Computed values

We ran r2SCAN on the titanium molybdenum germanide Ti₂MoGe₆ (C222) (+1% equibiaxial strain in (001)) and found that its longest Mo–neighbour distance in the first coordination sphere is 2.865 angstrom and its (001) out-of-plane strain is -0.326 %.